Calculated properties

Calculations on W$_2$N (space group I4$_1$/amd, no. 141) with PBE yield a unit cell volume (Z = 4) of 145.2 Å³ and a volume per atom of 12.10 Å³.

With r²SCAN, we obtain for Y$_2$Cu$_7$Zn$_3$ (space group P2/m, no. 10) a unit cell volume of 181.1 Å³ and a number of formula units Z of 1.

Calculations on LaAg(CO$_3$)$_2$ (space group Pmc2$_1$, no. 26) with HSE06 yield a unit cell volume (Z = 2) of 252.2 Å³ and a volume per atom of 12.61 Å³.

Calculations on Na$_2$CdGe$_2$S$_6$ (space group Cc, no. 9) with OFR2 yield a unit cell volume (Z = 4) of 1041 Å³.